Calculated properties

Cs2PbCl5Br [I4mm] was studied in mBEEF, where its cell volume (Z = 2) equals 635.1 Å³ and its volume per atom equals 35.28 Å³.
Cs2Hg3PbBi4 [P-4m2] was studied in r²SCAN, where its cell volume equals 371.2 Å³ and its number of atoms in the cell equals 10.
K2Be2AsP [P-6m2] was studied in SCAN, where its cell volume equals 129.4 Å³ and its number of formula units Z equals 1.
FeNi7N [Pmma] was studied in r²SCAN, where its cell volume (18 atoms) equals 186.8 Å³.
HfZr3Se8 [Pmm2] was studied in PBEsol, where its cell volume equals 278.2 Å³ and its number of formula units Z equals 1.
ZrTiSi4 [Amm2] was studied in MACE-MPA-0 (machine-learned potential), where its cell volume equals 186.3 Å³ and its number of formula units Z equals 2.
Within PBEsol, Sc3CoAl3Ge2 [P-62m] is found to have a cell volume of 148.4 Å³ and a number of atoms in the cell of 9.
RbV2As2 [I4/mmm] was studied in r²SCAN+rVV10, where its cell volume (Z = 2) equals 234.5 Å³.
Hf2TiN [P6_3/mmc] was studied in PBEsol, where its cell volume equals 126.5 Å³, its number of atoms in the cell equals 8 and its volume per atom equals 15.82 Å³.
Zn2TiSnO6 [R3] was studied in PBEsol, where its cell volume (hexagonal axes) equals 326.0 Å³ and its number of formula units Z equals 3.
Within HSE06, TlGeSbCl6 [P312] is found to have a cell volume (Z = 1) of 296.3 Å³.
Within r²SCAN, Mn2Ir4ZnGa [P4/mmm] is found to have a cell volume of 109.8 Å³, a number of formula units Z of 1 and a volume per atom of 13.73 Å³.